Simulation summary

- orthorhombic GaLiSe2: RPBE unit-cell volume 403.2 Å³, number of atoms in the cell 16, volume per atom 25.20 Å³
- Al2CuRh (space group C2/m): PET-MAD-S 1.6 (machine-learned potential) unit cell volume (8 atoms) 108.6 Å³
- ZnGeSbAs (space group I212121): MACE-MPA-0 (machine-learned potential) unit cell volume (Z = 4) 421.7 Å³
- CdAuP (space group P63/mmc): PBEsol unit cell volume 115.7 Å³, number of formula units Z 2
- PbTaS2 (space group P-6m2): LDA volume of the unit cell 83.42 Å³, number of atoms in the cell 4
- Ni2La2O5 (space group C2/c): r2SCAN cell volume (36 atoms) 453.6 Å³
- Ni2CuSn (space group Fm-3m): PBE conventional cell volume 215.1 Å³, number of atoms in the cell 16
- CuScGaPN4 (space group I-4): r2SCAN unit cell volume (Z = 2) 178.4 Å³
- wurtzite HgS (space group P63mc): r2SCAN unit-cell volume (4 atoms) 104.3 Å³
- BiCdO2Cl (space group P21/m): r2SCAN unit cell volume (Z = 2) 190.2 Å³
- half-Heusler MgLiN: PBEsol unit cell volume 122.5 Å³, number of formula units Z 4, volume per atom 10.21 Å³
- B3PAsSb (space group Imm2): MACE-MPA-0 (machine-learned potential) cell volume 174.4 Å³, number of atoms in the cell 12
- Al (space group Fm-3m): PBEsol conventional cell volume 64.71 Å³, number of atoms in the cell 4
- Cs3FBr2 (space group P-3m1): SevenNet-0 (machine-learned potential) unit cell volume (Z = 1) 251.8 Å³
- ZrSiO4 (space group F-43m): PBE+U unit-cell volume 569.9 Å³, number of atoms in the cell 24, volume per atom 23.75 Å³
- SrNaSb (space group P4/nmm): r2SCAN+rVV10 unit cell volume (6 atoms) 191.0 Å³
- Ga6Mn5 (space group Immm): MACE-MPA-0 (machine-learned potential) unit cell volume 316.3 Å³, number of formula units Z 2, volume per atom 14.38 Å³
- NbGa3B2 (space group P-3m1): r2SCAN cell volume V 170.8 Å³, number of atoms in the cell 12
- GaTaHf (space group Fmmm): r2SCAN cell volume 430.8 Å³, number of formula units Z 8
- MnSrS2 (space group P21/c): r2SCAN cell volume V (Z = 4) 373.1 Å³
- AlB2-type ZrB2 (space group P6/mmm): r2SCAN unit cell volume (3 atoms) 30.87 Å³
- Al2In3P3As2 (space group Imm2): PBEsol cell volume 485.3 Å³, number of atoms in the cell 20, volume per atom 24.27 Å³
- GaInLi2Se2Te2 (space group C2): PBEsol unit cell volume 438.3 Å³, number of formula units Z 2
- SnRhY (space group P-62m): r2SCAN cell volume V (9 atoms) 188.5 Å³
- Au4Y3Si4 (space group Immm): r2SCAN unit cell volume (Z = 2) 432.3 Å³
- CaBiF6 (space group R-3): r2SCAN volume of the conventional unit cell (hexagonal axes, Z = 3) 425.5 Å³
- Ag2MgGeS4 (space group Ama2): PET-MAD-S 1.6+D3(BJ) (machine-learned potential) cell volume V 704.4 Å³, number of formula units Z 4
- ZnLaCsS3 (space group Cmcm): r2SCAN+rVV10 conventional cell volume 701.5 Å³, number of atoms in the cell 24
- mitscherlichite (K2CuCl4·2H2O): r2SCAN+rVV10 unit cell volume 420.4 Å³, number of formula units Z 2
- Ni7Mo (space group P-6m2): r2SCAN conventional cell volume 88.16 Å³, number of atoms in the cell 8
- layered LiCoO2 (space group R-3m): MACE-MPA-0 (machine-learned potential) unit-cell volume (hexagonal axes) 102.0 Å³, number of formula units Z 3
- Li2MgSnS4 (space group Pc): r2SCAN volume of the conventional unit cell 356.0 Å³, number of formula units Z 2